Formula & Space group & Functional & Conventional cell volume [Å³] & Number of formula units Z \\
\hline
tetragonal HgCu2I4 & - & MACE-MPA-0 (machine-learned potential) & 495.5 & 2 \\
PtCo2Fe & Pmm2 & PBEsol & 47.73 & 1 \\